## TiGeSi (space group Fdd2, #43)
LDA results
unit cell volume: 343.8 Å³
number of formula units Z: 8
volume per atom: 14.32 Å³

## Ga5Al3P5As3 (space group P3m1)
PBEsol results
unit cell volume: 338.2 Å³
number of formula units Z: 1
volume per atom: 21.14 Å³